DFT results

- orthorhombic Y₆CdTl₅ (Cmmm): DFT-r2SCAN shear modulus of elasticity 22 GPa, elastic modulus 59 GPa
- tetragonal CuAg₄ (I4/mmm): DFT-r2SCAN shear modulus of elasticity 32.7 GPa, elastic modulus 89.3 GPa, Poisson's ratio (μ) 0.37, ρ 10.2 g/cc, bulk modulus of elasticity 111 GPa, AU 1.2